DFT results

Calculations on Er1 Ge3 Ni1 (#65) with r2SCAN yield a shear modulus of elasticity of 65.5 GPa, a Young's modulus E of 164 GPa, a Poisson ratio of 0.25, a mass density of 8.41 g cm⁻³ and a bulk modulus B of 108 GPa.
Calculations on Ba1 Na2 P2 (#139) with PBEsol yield a lowest zone-center optical phonon frequency (negative if imaginary) of 91.12 cm⁻¹.